First-principles data

r2SCAN+SOC gives electron carriers in trigonal SrAg2Te2 in No. 164 a peak τ-scaled power factor σS²/τ at 600 K under the constraint abs(S) ≥ 100 μV K⁻¹ of 3.9 ×10¹⁰ W/(m K² s) and a peak τ-scaled power factor σS²/τ at 900 K under the constraint abs(S) ≥ 100 μV K⁻¹ of 8.7 ×10¹⁰ W/(m K² s).
DFT-r2SCAN predicts that cubic PtIn7GeO8 in No. 216 (remark: has imaginary modes; may be too low, without LO-TO splitting) has an ω_max of 726 cm⁻¹.
HSE06+SOC gives electron carriers in tetragonal BaSr2AsN in No. 123 a peak thermoelectric power factor per relaxation time at 300 K of 3.9 ×10¹⁰ W/(m K² s), a peak thermoelectric power factor per relaxation time at 600 K of 12 ×10¹⁰ W/(m K² s) and a peak thermoelectric power factor per relaxation time at 900 K of 22 ×10¹⁰ W/(m K² s).
DFT-r2SCAN gives monoclinic MgCd2Sc6In3 in No. 12 a calculated VBM–CBM gap of 0.0 eV.
DFT-r2SCAN predicts that orthorhombic Ba2SiO4 in No. 62 has a mh* along a of 1.6 m0, a b-axis hole effective mass of 9.2 m0 and an effective hole mass along the crystallographic c axis of 23 m0.
DFT-r2SCAN predicts that orthorhombic NbTe5 in No. 63 has a spectral width of the hyperbolic region of 0.02 eV, a C* value in CIELAB colour space of 1, a lightness L* of 73, a CIE a* of -1, a b* value of 0.0 and a lowest plasma energy Ep over electric-field directions of 0.87 eV.
DFT-r2SCAN predicts that cubic ordered Mg0.75Cd0.25Te in No. 215 (under 2 GPa) (remark: without LO-TO splitting) has a top zone-centre optical mode of 286 cm⁻¹.
r2SCAN+rVV10 gives orthorhombic CsAgPuS3 in No. 63 a saturation magnetic polarisation Js of 0.29 T.